First-principles data

When monoclinic rubidium copper mercury oxide (Rb4Cu2HgO4) (#12) (temperature: 300) is calculated with Boltzmann equation in PET-MAD, on a structure that the potential relaxed and DFT didn't, the isotropic average of the lattice thermal conductivity κl at 300 K from MLP-based BTE calculations is 0.55 W m⁻¹ K⁻¹, the κL along the highest-κL direction (BTE, MLIP, 300 K) is 0.66 W m⁻¹ K⁻¹, the smallest principal value of the MLIP-based BTE lattice thermal conductivity tensor at 300 K is 0.43 W m⁻¹ K⁻¹, the ratio of maximum to minimum directional lattice thermal conductivity at 300 K from the Boltzmann transport equation with a machine learning interatomic potential is 1.52, the direction-averaged LTC in the isotopically pure limit at 300 K (MLP-based phonon BTE) is 0.55 W m⁻¹ K⁻¹ and the average fractional linewidth Γ/ω at T = 300 K from the phonon BTE with an ML potential is 6.70 %. When monoclinic Cs2MoO2S2 (#14) is calculated with r2SCAN and r2SCAN+rVV10, the wavenumber of the highest-lying longitudinal polar phonon is 909 cm⁻¹. We ran r2SCAN with HSE06 band edges on La on Ba's site in BaPdTeO6 (P312) (remark: further charges may be stable) and found that its PL band width W(300 K) for hole capture by the 0 state is 0.56 eV. We ran PBEsol on a (110)-oriented surface of orthorhombic Rh3Ni intermetallic (#47) (10.8 Å film) and found that its workfunction is 5.3 eV.